Q: What does r2SCAN meta-GGA give for tetragonal ZrNaSbO (P4/nmm, tetragonal)?
A: The density is 5.55 g/cm³, the energy above competing phases is 245 meV/atom and the cohesive energy is 4.60 eV/atom.

Task: estimate the r2SCAN+U result for NaVF6 (Fm-3m).
Answer: density 2.34 g/cm³ and energy above competing phases -98 meV/atom

Q: What does HSE06 hybrid DFT give for orthorhombic CrNd$_{2}$N$_{2}$S (Pmmn, orthorhombic)?
A: The density is 6.61 g/cm³.

Q: What does r2SCAN meta-GGA give for rhombohedral Be$_{7}$BAs$_{3}$ (R3m, rhombohedral)?
A: The density is 3.69 g/cm³, the energy above competing phases is 89 meV/atom, the cohesive energy is 3.81 eV/atom and the states at Fermi level is 0.02 per eV per atom.

Q: What does r2SCAN+rVV10 give for orthorhombic KCsTeS$_{2}$ (Cmc2$_{1}$, orthorhombic)?
A: The density is 3.74 g/cm³, the energy above competing phases is 8 meV/atom and the cohesive energy is 3.08 eV/atom.

Q: What does GGA-PBEsol give for cubic Hf$_{4}$CN$_{3}$ (Pm$\bar{3}$m, cubic)?
A: The density is 13.82 g/cm³, the mean distance to the nearest neighbour is 2.260 Å, the lattice constant a is 4.519 Å, the mean distance from C to its 6 nearest neighbours is 2.260 Å and the mean distance from N to its 6 nearest neighbours is 2.260 Å.

Q: What does r2SCAN meta-GGA give for cubic Ru$_{7}$Sc$_{4}$Ge$_{6}$ (Im$\bar{3}$m, cubic)?
A: The density is 8.24 g/cm³, the energy above competing phases is 12 meV/atom, the cohesive energy is 5.56 eV/atom and the states at Fermi level is 0.67 per eV per atom.

Task: estimate the r2SCAN+rVV10 result for KSrPo3 (Cmcm) (no spin).
Answer: density 5.89 g/cm³, cohesive energy 2.95 eV/atom and states at Fermi level 0.371 per eV per atom

Q: What does r2SCAN meta-GGA give for RbBiS2 (R-3m)?
A: The density is 5.16 g/cm³, the energy above competing phases is -59 meV/atom and the cohesive energy is 3.14 eV/atom.

Q: What does r2SCAN meta-GGA give for monoclinic Au$_{3}$IrLu$_{2}$La$_{2}$ (Pm, monoclinic)?
A: The density is 12.12 g/cm³, the cohesive energy is 5.14 eV/atom and the states at Fermi level is 0.75 per eV per atom.

Q: What does r2SCAN+rVV10 give for LiCaAlN2 (P21/c)?
A: The density is 3.00 g/cm³ and the cohesive energy is 4.71 eV/atom.

Task: estimate the r2SCAN meta-GGA result for CuIn (P63/mmc).
Answer: density 7.95 g/cm³, energy above competing phases 72 meV/atom, cohesive energy 3.14 eV/atom and states at Fermi level 0.43 per eV per atom

Q: What does r2SCAN+rVV10 give for hexagonal BaLiP (P$\bar{6}$m2, hexagonal)?
A: The density is 3.86 g/cm³, the energy above competing phases is 39 meV/atom and the cohesive energy is 3.54 eV/atom.

Q: What does r2SCAN meta-GGA give for Co4Be3Si (Im-3m)?
A: The density is 6.74 g/cm³, the cohesive energy is 4.73 eV/atom and the states at Fermi level is 0.32 per eV per atom.

Q: What does r2SCAN meta-GGA give for TiPN3 (C2/c) (no spin)?
A: The density is 3.83 g/cm³ and the cohesive energy is 5.58 eV/atom.

Q: What does r2SCAN+U give for tetragonal MnK$_{2}$Cl$_{4}$ (I4/mmm, tetragonal)?
A: The density is 2.32 g/cm³ and the energy above competing phases is 13 meV/atom.